Computed values

[r²SCAN] Rh4HfMg3 (space group #123): bulk modulus = 146 GPa